Pd4LaP2 in P4_2/mnm, #136 by r²SCAN → occupation n_5d per La atom 2.1, centre of gravity of the occupied La 5d states with respect to the Fermi energy -3.18 eV, occupation n_4f per La atom 0.2, centre of gravity of the occupied La 4f states with respect to the Fermi energy -2.19 eV, occupation n_4d per Pd atom 9.2, centre of gravity of the occupied Pd 4d states with respect to the Fermi energy -3.33 eV